Computed values

r2SCAN+rVV10 gives Si1 Te4 V4 in Pbam a unit cell volume of 834.5 Å³ and a number of atoms in the cell of 36.